Formula; Space group; Method; Result
monoclinic Co2IrO9Sr3; #5; r²SCAN+U; "unit-cell volume 361.8 Å³; number of formula units Z 2; volume per atom 12.06 Å³"
tetragonal AgNi2Si; #140; MACE-MPA-0 (machine-learned potential); "unit cell volume 206.8 Å³; number of atoms in the cell 16"